Computed values

| Crystal | Symmetry | Method | Color coordinate L* | a* coordinate in CIELAB color space | Colour coordinate b* | Metric chroma C*_ab |
|---|---|---|---|---|---|---|
| Pd5Au5Al2 | C2/m | r2SCAN meta-GGA | 81 | 1 | 6 | 7 |